Calculated properties

With r2SCAN+D3(BJ)-ATM, we obtain for LiGaSTe (space group I2_12_12_1) a cell volume (Z = 4) of 384.7 Å³. Calculations on Li4Sn3S8 (space group R-3m) with r2SCAN meta-GGA yield a unit cell volume (hexagonal axes) of 914.4 Å³, a number of atoms in the cell of 45 and a volume per atom of 20.32 Å³. Calculations on Fe3AlB (space group Pm-3m) with PET-OMat-S (machine-learned potential) yield a cell volume (Z = 1) of 55.07 Å³. With HSEsol, we obtain for Bi2ZrTiO7 (space group P4_1) a cell volume of 588.7 Å³ and a number of formula units Z of 4. Calculations on BeAl2TeSe3 (space group P1) with DFT (PBEsol) yield a unit cell volume (7 atoms) of 164.2 Å³. With r2SCAN meta-GGA, we obtain for KSrB12 (space group Fm-3m) a volume of the conventional unit cell of 591.4 Å³ and a number of formula units Z of 4. With r2SCAN meta-GGA, we obtain for Fe2Ni9Sn (space group P4/mmm) a unit-cell volume (12 atoms) of 137.3 Å³. Calculations on W2Si3Ge (space group Amm2) with DFT (PBEsol) yield a conventional cell volume of 165.1 Å³ and a number of formula units Z of 2.